Simulation summary

| crystal | space group | method | volume of the unit cell (Z = 4) [Å³] |
|---|---|---|---|
| Li6NBr3 | Fm-3m | r2SCAN+rVV10 | 706.4 |